Cu2ScAlS2Se2 (space group C2) was studied in DFT-HSE06, where its calculated energy gap equals 2.52 eV.

tetragonal Sc2PdCu2 (space group No. 139) was studied in HSE03, where its calculated energy gap equals 0.00 eV.

orthorhombic dicobalt carbide (Co2C) (space group No. 58) (uniaxial strain ε = +0.8% along [001]) was studied in DFT-PBEsol, where its calculated energy gap equals 0.00 eV.

Within DFT-HSE06, orthorhombic Ba2FeO3 (space group No. 71) (remark: doubtful) is found to have a calculated energy gap of 1.20 eV.

ZnTe (space group P63/mmc) was studied in DFT-r2SCAN, where its calculated energy gap equals 0.00 eV. As measured, ZnTe (sphalerite, F-43m) has a band gap of 2.2 eV.

Within DFT-HSE06, orthorhombic potassium beryllium phosphate (KBePO4) (space group No. 33) is found to have a calculated energy gap of 7.21 eV.

tetragonal Mg5In4Al (space group No. 123) was studied in DFT-r2SCAN, where its calculated energy gap equals 0.00 eV.

Within DFT-r2SCAN, orthorhombic ZrCuGa2 (space group No. 63) is found to have a calculated energy gap of 0.00 eV.